| formula | space group | theory | result |
|---|---|---|---|
| Mg₃ZnSn₂Si₂O₁₂ | P1 | SevenNet-l3i5+D3(BJ) (machine-learned potential) | unit-cell volume (20 atoms) 225.7 Å³; volume per atom 11.29 Å³ |
| InGaSTe | Pmn21 | LDA | unit-cell volume 194.9 Å³; number of atoms in the cell 8 |
| MgCd₄SSe₄ | R3m | PET-OMAD-S (machine-learned potential) | unit-cell volume (hexagonal axes) 811.2 Å³; number of formula units Z 3; volume per atom 27.04 Å³ |
| TiAl2 | Cmmm | MACE-MPA-0 (machine-learned potential) | unit-cell volume (Z = 4) 189.1 Å³ |